Crystal; Symmetry; System; Theory; CBM effective mass [m₀]
triclinic Ca2Al(OH)6Br·2H2O; P-1; -; r2SCAN+rVV10; 0.50
CdZn5Se4Te2; P31m; -1.6% biaxial strain in the (0001) plane; r²SCAN; 0.13
monoclinic GeFBr; P21/m; -; TASK; 0.35